Calculations on a Hg-on-Al substitution (next to 3 Al and 8 Cu) in η2-AlCu (Hg doping level: 20%) with r²SCAN+SOC yield a mean density of states in a window of roughly ±0.4 eV centred on EF of 0.229 states/eV per atom.

With r²SCAN+SOC, we obtain for CaNbIr2Al [No. 22] a mean density of states in a window of roughly ±0.4 eV centred on EF of 0.654 states/eV per atom.

Calculations on NbPd2 [Immm] with MS-PBEl yield a mean density of states in a window of roughly ±0.4 eV centred on EF of 0.619 states/eV per atom.

With PBEsol, we obtain for MgCo2In [No. 123] a mean density of states in a window of roughly ±0.4 eV centred on EF of 1.345 states/eV per atom.

With PBEsol, we obtain for IrPt3Sn8 [No. 221] (remark: doubtful) a mean density of states in a window of roughly ±0.4 eV centred on EF of 0.374 states/eV per atom and a mixing energy relative to PtSn2 and IrSn2 in the Fm-3m structure of -16.38 meV atom⁻¹.

Calculations on LaAu3In4 [P4/mmm] with HSE06 yield a mean density of states in a window of roughly ±0.4 eV centred on EF of 0.362 states/eV per atom.

Calculations on a neutral Ni vacancy (7-fold site) in ZrNi3Ge2 [No. 194] (36-site supercell) with HSE06 yield a mean density of states in a window of roughly ±0.4 eV centred on EF of 0.460 states/eV per atom.

With HSE06, we obtain for a neutral C vacancy (site 2 of 3) in TiNb3C3 [R3m] (28-atom cell) a mean density of states in a window of roughly ±0.4 eV centred on EF of 0.367 states/eV per atom.

With rVV10, we obtain for USSe [Pnma] (+1% uniaxial strain along [100]) a mean density of states in a window of roughly ±0.4 eV centred on EF of 1.402 states/eV per atom, a spin polarisation near the Fermi level of 96.96 % and a largest single-site spin moment (m_max) of 1.919 Bohr magnetons.

With HSE06, we obtain for a Sb-on-P substitution (4-fold site) in Ca2Pt7GaP3 [No. 22] (substitution level 1/12) a mean density of states in a window of roughly ±0.4 eV centred on EF of 0.261 states/eV per atom.

Calculations on InFeIr2 [No. 221] with r²SCAN-L yield a mean density of states in a window of roughly ±0.4 eV centred on EF of 0.584 states/eV per atom, a spin polarisation near the Fermi level of -41.01 % and a largest single-site spin moment (m_max) of 3.149 Bohr magnetons.

Calculations on Sc4FeRh3 [No. 139] with optB86b-vdW yield a mean density of states in a window of roughly ±0.4 eV centred on EF of 0.523 states/eV per atom.

Calculations on NbW3S2Se6 [P-6m2] with GFN1-xTB (tight binding) yield a mean density of states in a window of roughly ±0.4 eV centred on EF of 0.298 states/eV per atom.

Calculations on a neutral Ta vacancy (9-fold site) in Ta3Cu2 [No. 139] (25-site supercell) with PBEsol yield a mean density of states in a window of roughly ±0.4 eV centred on EF of 0.661 states/eV per atom.

Calculations on BaRuPtO6 [No. 163] with r²SCAN yield a mean density of states in a window of roughly ±0.4 eV centred on EF of 0.312 states/eV per atom, a spin polarisation near the Fermi level of 81.21 % and a largest single-site spin moment (m_max) of 1.514 Bohr magnetons.

With PBEsol, we obtain for a neutral Ti vacancy (14-fold site) in Ti7Al6 [R-3m] (52-atom cell) a mean density of states in a window of roughly ±0.4 eV centred on EF of 0.887 states/eV per atom.